{"formula": "scheelite-type lanthanum arsenate", "case": "Si atom occupying an As lattice site, under the most favorable growth conditions for the defect", "xc": "r2SCAN with HSE06 band edges", "formation energy with Fermi level at valence band top (charge +2) [eV]": 0.11, "formation energy with Fermi level at valence band top (charge 0) [eV]": 1.52, "formation energy with Fermi level at valence band top (charge -1) [eV]": 3.20}
{"formula": "low-temperature WLa2O6", "case": "C atom occupying an O lattice site, at (0.17, 0.3, 0.25) on Wyckoff site 4a, growth optimized to form this defect", "xc": "r2SCAN with HSE06 band edges", "remark": "further charges may be stable", "formation energy with Fermi level at valence band top (charge +4) [eV]": -8.07, "formation energy with Fermi level at valence band top (charge +3) [eV]": -4.93, "formation energy with Fermi level at valence band top (charge +2) [eV]": -2.10, "formation energy with Fermi level at valence band top (charge +1) [eV]": 1.14, "formation energy with Fermi level at valence band top (charge 0) [eV]": 4.54, "formation energy with Fermi level at valence band top (charge -1) [eV]": 7.26}
{"formula": "high-temperature monoclinic bismuth phosphate", "case": "Fe atom occupying a Bi lattice site, under the most favorable growth conditions for the defect", "xc": "r2SCAN with HSE06 band edges", "formation energy with Fermi level at valence band top (charge +2) [eV]": 2.55, "formation energy with Fermi level at valence band top (charge 0) [eV]": 1.55, "formation energy with Fermi level at valence band top (charge -1) [eV]": 4.29, "formation energy with Fermi level at valence band top (charge -2) [eV]": 9.15, "formation energy with Fermi level at valence band top (charge -3) [eV]": 14.64}
{"formula": "SnCdAg2SeS3", "sg": "Cm", "case": "vacant S site, 4b lattice site, (x, y, z) = (0.37, 0.26, 0.24), growth limit where this defect forms most easily", "xc": "r2SCAN+rVV10 with HSE06 band edges", "remark": "further charges may be stable", "formation energy with Fermi level at valence band top (charge +2) [eV]": 1.19, "formation energy with Fermi level at valence band top (charge +1) [eV]": 1.81, "formation energy with Fermi level at valence band top (charge 0) [eV]": 1.62}
{"formula": "ZnMg4O5", "sg": "C2/m", "case": "O interstitial, under the most favorable growth conditions for the defect", "xc": "r2SCAN with HSE06 band edges", "formation energy with Fermi level at valence band top (charge 0) [eV]": 3.58, "formation energy with Fermi level at valence band top (charge -1) [eV]": 7.94, "formation energy with Fermi level at valence band top (charge -2) [eV]": 12.12}
{"formula": "calcium diselenite (CaSe2O5)", "sg": "Pbca", "case": "H interstitial, under the most favorable growth conditions for the defect", "xc": "r2SCAN with HSE06 band edges", "formation energy with Fermi level at valence band top (charge +1) [eV]": -1.09, "formation energy with Fermi level at valence band top (charge 0) [eV]": 1.41, "formation energy with Fermi level at valence band top (charge -1) [eV]": 4.53}
{"formula": "Ta2SnO6", "sg": "C2/c", "case": "vacant Ta site, under the most favorable growth conditions for the defect", "xc": "r2SCAN with HSE06 band edges", "formation energy with Fermi level at valence band top (charge -3) [eV]": 9.62, "formation energy with Fermi level at valence band top (charge -5) [eV]": 11.59}
{"formula": "barium cadmium tantalate (Ba3CdTa2O9)", "sg": "P-3m1", "case": "vacant Ba site, Wyckoff 2d, x = 1/3, y = 2/3, z = 0.34, chemical potentials most favourable to this defect", "xc": "r2SCAN with HSE06 band edges", "remark": "further charges may be stable", "formation energy with Fermi level at valence band top (charge +2) [eV]": 1.97, "formation energy with Fermi level at valence band top (charge 0) [eV]": 3.52, "formation energy with Fermi level at valence band top (charge -1) [eV]": 4.18, "formation energy with Fermi level at valence band top (charge -2) [eV]": 5.18}
{"formula": "MgCu2SiSe2S2", "sg": "Fmm2", "case": "vacant Si site, under the most favorable growth conditions for the defect", "xc": "r2SCAN with HSE06 band edges", "formation energy with Fermi level at valence band top (charge -4) [eV]": 9.79}
{"formula": "magnesium germanium nitride (MgGeN2)", "sg": "Cm", "case": "C atom occupying a N lattice site, 2a site (0.2, 0, 0.09), in equilibrium with the host's decomposition products", "xc": "r2SCAN with HSE06 band edges", "formation energy with Fermi level at valence band top (charge +2) [eV]": 3.94, "formation energy with Fermi level at valence band top (charge 0) [eV]": 3.15, "formation energy with Fermi level at valence band top (charge -1) [eV]": 4.38}
{"formula": "Ba2GeP2", "sg": "P2_1/c", "case": "vacant Ba site, 4e site, x = 0.48, y = 0.66, z = 0.1, in the growth limit that most favours the defect", "xc": "r2SCAN+rVV10 with HSE06 band edges", "formation energy with Fermi level at valence band top (charge +2) [eV]": 1.30, "formation energy with Fermi level at valence band top (charge -2) [eV]": 2.57}
{"formula": "Ag2ErTbSe4", "sg": "Cmm2", "case": "Tb on the Er site, under the most favorable growth conditions for the defect", "xc": "r2SCAN with HSE06 band edges", "formation energy with Fermi level at valence band top (charge 0) [eV]": -0.02}
{"formula": "SnLi2Se3", "sg": "Cc", "case": "vacant Se site, at (0.12, 0.1, 0.37) on Wyckoff site 4a, growth optimized to form this defect", "xc": "r2SCAN+rVV10 with HSE06 band edges", "remark": "further charges may be stable", "formation energy with Fermi level at valence band top (charge +2) [eV]": 0.30, "formation energy with Fermi level at valence band top (charge +1) [eV]": 0.45, "formation energy with Fermi level at valence band top (charge 0) [eV]": 0.89}
{"formula": "Ba3SnP3", "sg": "P21/c", "case": "Se on P's site, site 4e at 0.26 0.7 0.87, in the growth that favours it most", "xc": "r2SCAN+rVV10 with HSE06 band edges", "formation energy with Fermi level at valence band top (charge +1) [eV]": 0.46, "formation energy with Fermi level at valence band top (charge -1) [eV]": 2.37}
{"formula": "Al3InP4", "sg": "P-43m", "case": "vacant In site, under the most favorable growth conditions for the defect", "xc": "r2SCAN with HSE06 band edges", "remark": "further charges may be stable", "formation energy with Fermi level at valence band top (charge -3) [eV]": 8.01}
{"formula": "β-K2SO4-type barium orthosilicate", "case": "H interstitial, under the most favorable growth conditions for the defect", "xc": "r2SCAN with HSE06 band edges", "formation energy with Fermi level at valence band top (charge +1) [eV]": -1.97, "formation energy with Fermi level at valence band top (charge -1) [eV]": 6.51}
{"formula": "AlCdAsSe", "sg": "R3m", "case": "H interstitial, under the most favorable growth conditions for the defect", "xc": "r2SCAN+rVV10 with HSE06 band edges", "formation energy with Fermi level at valence band top (charge +1) [eV]": 0.61, "formation energy with Fermi level at valence band top (charge 0) [eV]": 2.54, "formation energy with Fermi level at valence band top (charge -1) [eV]": 3.17}
{"formula": "Cu2CdSnS4", "sg": "Pmn21", "case": "Cu on Cd's site, in the growth that favours it most", "xc": "r2SCAN with HSE06 band edges", "formation energy with Fermi level at valence band top (charge 0) [eV]": 0.82, "formation energy with Fermi level at valence band top (charge -1) [eV]": 0.93}
{"formula": "low-temperature monoclinic barium bismuthate", "sg": "P2_1/c", "case": "H interstitial, under the most favorable growth conditions for the defect", "xc": "r2SCAN with HSE06 band edges", "remark": "further charges may be stable", "formation energy with Fermi level at valence band top (charge -1) [eV]": 2.05}
{"formula": "ZnCd4Te5", "sg": "R3m", "case": "H interstitial, under the most favorable growth conditions for the defect", "xc": "r2SCAN+rVV10 with HSE06 band edges", "formation energy with Fermi level at valence band top (charge +1) [eV]": 1.14, "formation energy with Fermi level at valence band top (charge 0) [eV]": 2.41, "formation energy with Fermi level at valence band top (charge -1) [eV]": 2.93}
{"formula": "Sn2TeS3", "sg": "C2/m", "case": "interstitial Te, in the growth that favours it most", "xc": "r2SCAN+rVV10 with HSE06 band edges", "remark": "further charges may be stable", "formation energy with Fermi level at valence band top (charge 0) [eV]": 1.24}
{"formula": "LaAs2", "sg": "P21/c", "case": "P on As's site, site 4e at 0.46 0.15 0.67, in the growth that favours it most", "xc": "r2SCAN+rVV10 with HSE06 band edges", "formation energy with Fermi level at valence band top (charge 0) [eV]": 0.09, "formation energy with Fermi level at valence band top (charge -2) [eV]": 1.87}
{"formula": "NbAlBaO5", "sg": "C2/c", "case": "vacant O site, Wyckoff site 8f, x = 0.2, y = 0.43, z = 0.9, optimal growth conditions for forming this defect", "xc": "r2SCAN with HSE06 band edges", "remark": "further charges may be stable", "formation energy with Fermi level at valence band top (charge +2) [eV]": -6.41, "formation energy with Fermi level at valence band top (charge +1) [eV]": -2.71}
{"formula": "Ca3B2N4", "sg": "Pnnm", "case": "Si atom occupying a B lattice site, 8h position, fractional coordinates 0.24, 0.0, 0.26, optimal growth conditions for forming this defect", "xc": "r2SCAN with HSE06 band edges", "remark": "further charges may be stable", "formation energy with Fermi level at valence band top (charge +1) [eV]": 0.17, "formation energy with Fermi level at valence band top (charge -1) [eV]": 4.85}
{"formula": "CuScS2", "sg": "P3m1", "case": "interstitial H, in the growth that favours it most", "xc": "r2SCAN with HSE06 band edges", "formation energy with Fermi level at valence band top (charge +1) [eV]": 0.97, "formation energy with Fermi level at valence band top (charge -1) [eV]": 3.24}
{"formula": "half-Heusler BiNiDy", "case": "O atom occupying a Bi lattice site, under the most favorable growth conditions for the defect", "xc": "r2SCAN with HSE06 band edges", "formation energy with Fermi level at valence band top (charge +1) [eV]": 5.00, "formation energy with Fermi level at valence band top (charge 0) [eV]": 4.84, "formation energy with Fermi level at valence band top (charge -1) [eV]": 4.94, "formation energy with Fermi level at valence band top (charge -2) [eV]": 5.29, "formation energy with Fermi level at valence band top (charge -3) [eV]": 5.57}
{"formula": "hafnium oxysulfide (HfOS)", "sg": "P2_13", "case": "H interstitial, under the most favorable growth conditions for the defect", "xc": "r2SCAN with HSE06 band edges", "formation energy with Fermi level at valence band top (charge +1) [eV]": -0.27, "formation energy with Fermi level at valence band top (charge 0) [eV]": 3.20, "formation energy with Fermi level at valence band top (charge -1) [eV]": 5.41}
{"formula": "SnBiSbO6", "sg": "P312", "case": "Si atom occupying a Sb lattice site, under the most favorable growth conditions for the defect", "xc": "r2SCAN with HSE06 band edges", "remark": "further charges may be stable", "formation energy with Fermi level at valence band top (charge +1) [eV]": 3.52, "formation energy with Fermi level at valence band top (charge 0) [eV]": 2.57, "formation energy with Fermi level at valence band top (charge -1) [eV]": 3.17}
{"formula": "delafossite RhAgO2", "case": "vacant Ag site, under the most favorable growth conditions for the defect", "xc": "r2SCAN with HSE06 band edges", "remark": "further charges may be stable", "formation energy with Fermi level at valence band top (charge -1) [eV]": 1.86}
{"formula": "Ti4Ba2O9F2", "sg": "C2/m", "case": "Al atom occupying a Ti lattice site, 4i site, fractional coordinates 0.17, 0, 0.23, growth regime where this defect forms most readily", "xc": "r2SCAN with HSE06 band edges", "remark": "further charges may be stable", "formation energy with Fermi level at valence band top (charge -1) [eV]": 2.85}
{"formula": "Pr2(HPO3)3·H2O", "sg": "P21/c", "case": "interstitial H, in equilibrium with the phases into which the crystal would decompose", "xc": "r2SCAN with HSE06 band edges", "formation energy with Fermi level at valence band top (charge +1) [eV]": -2.92, "formation energy with Fermi level at valence band top (charge 0) [eV]": 2.41}
{"formula": "topaz-type Al2GeO4F2", "case": "Cl atom occupying an O lattice site, 4c site (0.03, 0.25, 0.28), most favorable growth conditions for this defect", "xc": "r2SCAN with HSE06 band edges", "formation energy with Fermi level at valence band top (charge +1) [eV]": -0.90, "formation energy with Fermi level at valence band top (charge 0) [eV]": 3.73, "formation energy with Fermi level at valence band top (charge -1) [eV]": 8.86}